Q: What does HSE06 give for a Zr–N defect pair (Zr_Al–Nᵢ) in wurtzite aluminum nitride?
A: The M_tot (q = +1) is 1 Bohr magnetons, the M_tot (q = 0) is 0 Bohr magnetons and the M_tot (q = -2) is 0 Bohr magnetons.

Q: What does HSE06 give for a Be–Be defect pair (Be_Ga–Be_Ga) in CuAu-type In₀.₅Ga₀.₅As (chemically ordered alloy) (remark: Be_Ga–Be_Ga(-2) can rearrange into a lower defect)?
A: The M_tot (q = -2) is 0 Bohr magnetons.

Task: estimate the HSE06 result for an Al–F defect pair (Al_Zr–Fᵢ) in monoclinic zirconia (remark: Al_Zr–F_i(0) can rearrange into a lower defect; Al_Zr–F_i can rearrange into a lower defect).
Answer: M_tot (q = 0) 0 Bohr magnetons

Q: What does HSE06 give for an Al–vacancy defect pair (Al_Si–V_N) in sinoite (disilicon dinitride oxide) (remark: Al_Si–v_N can rearrange into a lower defect)?
A: The M_tot (q = 0) is 0 Bohr magnetons, the M_tot (q = -1) is 1 Bohr magnetons and the M_tot (q = -2) is 0 Bohr magnetons.

Task: estimate the HSE06 result for a Mg–Sn defect pair (Mg_Ga–Sn_Ga) in hexagonal gallium nitride.
Answer: M_tot (q = 0) 0 Bohr magnetons

Task: estimate the HSE06 result for a B–F defect pair (B_Mg–F_O) in rock-salt magnesium oxide (remark: B_Mg–F_O can rearrange into a lower defect).
Answer: M_tot (q = +2) 0 Bohr magnetons, M_tot (q = +1) 1 Bohr magnetons, M_tot (q = 0) 0 Bohr magnetons and M_tot (q = -1) 1 Bohr magnetons

Task: estimate the HSE06 result for a F–Y defect pair (F_O–Y_Ge) in alpha-quartz germanium dioxide (remark: the host may rearrange around F_O–Y_Ge(+2)).
Answer: M_tot (q = +2) 2 Bohr magnetons

Q: What does HSE06 give for a Si–H defect pair (Si_As–Hᵢ) in cubic boron arsenide?
A: The M_tot (q = 0) is 0 Bohr magnetons and the M_tot (q = -2) is 0 Bohr magnetons.

Task: estimate the HSE06 result for a Lu–Sc defect pair (Lu_Hf–Sc_Hf) in m-hafnium oxide (remark: the host may rearrange around Lu_Hf–Sc_Hf(+1)).
Answer: M_tot (q = +1) 1 Bohr magnetons

Task: estimate the HSE06 result for O on As's site next to Si on As's site in zinc-blende GaAs (space group F-43m).
Answer: M_tot (q = 0) 0 Bohr magnetons

Task: estimate the HSE06 result for the As–vacancy pair (As_C–V_C) in cubic diamond (carbon).
Answer: M_tot (q = +1) 2 Bohr magnetons, M_tot (q = 0) 1 Bohr magnetons and M_tot (q = -1) 0 Bohr magnetons

Q: What does HSE06 give for a substitutional Sb dopant in diamond cubic silicon (space group Fd3̄m)?
A: The M_tot (q = +1) is 0 Bohr magnetons.

Task: estimate the HSE06 result for a F–Mg defect pair (F_O–Mg_Si) in quartz (silica) (space group P3₂21) (remark: the host may rearrange around F_O–Mg_Si(+1)).
Answer: M_tot (q = +1) 0 Bohr magnetons

Q: What does HSE06 give for a vacancy of O next to a vacancy of Sc in cubic Sc2O3 (space group Ia-3) (remark: the host may rearrange around v_O–v_Sc(+2))?
A: The M_tot (q = +2) is 1 Bohr magnetons.

Task: estimate the HSE06 result for a N–Sn defect pair (N_O–Sn_Ga) in IGZO (space group P2/m) (chemically ordered alloy).
Answer: M_tot (q = +1) 1 Bohr magnetons and M_tot (q = 0) 0 Bohr magnetons

Task: estimate the HSE06 result for Ti on W's site in 2H-WSe2 (space group P63/mmc) (remark: another spin is within 0.1 eV).
Answer: M_tot (q = 0) 0 Bohr magnetons